Computed values

1. orthorhombic Ti6Nb3NiPd2 (space group Cmmm, orthorhombic): optB88-vdW (remark: doubtful: it includes the strain energy of another functional's geometry) ΔE_mix vs. P4/mmm Ti2NbPd and P4/mmm Ti2NbNi 6.789 meV per atom